{"formula": "Be₂KH₅", "sg": "C2, No. 5", "xc": "DFT (r2SCAN)", "electron band mass [m_0]": 0.74}
{"formula": "NiO₂H₂", "sg": "Cm, No. 8", "xc": "r2SCAN+U", "electron band mass [m_0]": 0.51}
{"formula": "CdGeN₂", "sg": "I4̄2d, No. 122", "xc": "TM", "electron band mass [m_0]": 0.12}
{"formula": "Mo₂ZrO₈", "sg": "P3̄m1, No. 164", "case": "pressurized to 6 GPa", "xc": "SCAN+rVV10", "remark": "doubtful", "electron band mass [m_0]": 0.87}
{"formula": "Sr₃N₂", "sg": "Ia3̄, No. 206", "xc": "DFT (r2SCAN)", "electron band mass [m_0]": 0.27}
{"formula": "TiZr₂Al₄O₁₂", "sg": "R3̄, No. 148", "xc": "DFT (r2SCAN)", "remark": "doubtful", "electron band mass [m_0]": 3.95}
{"formula": "Dy₂NdK₃O₆", "sg": "C2/m, No. 12", "xc": "DFT (r2SCAN)", "electron band mass [m_0]": 0.71}
{"formula": "NpHgTl₂Br₆", "sg": "R3, No. 146", "xc": "r2SCAN+rVV10", "electron band mass [m_0]": 28.00}
{"formula": "post-aragonite CaCO₃", "xc": "DFT (r2SCAN)", "remark": "doubtful", "electron band mass [m_0]": 1.84}
{"formula": "CsPr(SO4)2", "sg": "Pnna", "xc": "DFT (r2SCAN)", "electron band mass [m_0]": 4.60}
{"formula": "C₆H₈AgBrN₂", "sg": "P2₁/c, No. 14", "xc": "r2SCAN+rVV10", "electron band mass [m_0]": 4.90}
{"formula": "Ca₃PClIBr", "sg": "Pmmm, No. 47", "xc": "PBEsol+D3(BJ)", "electron band mass [m_0]": 0.30}
{"formula": "SnTiBa₂O₆", "sg": "Fm3̄m, No. 225", "xc": "DFT (r2SCAN)", "electron band mass [m_0]": 3.50}
{"formula": "SiSSe", "sg": "P21/c", "case": "-2% uniaxial strain along [001]", "xc": "rMS-RPBEl", "remark": "doubtful", "electron band mass [m_0]": 0.72}
{"formula": "NiSrH₆", "sg": "R3̄m, No. 166", "xc": "hybrid DFT (HSE06)", "electron band mass [m_0]": 0.41}
{"formula": "C₁₁H₇N", "sg": "P2₁, No. 4", "case": "ε_biax = +0.75% in the (001) plane", "xc": "r2SCAN+D4", "electron band mass [m_0]": 3.19}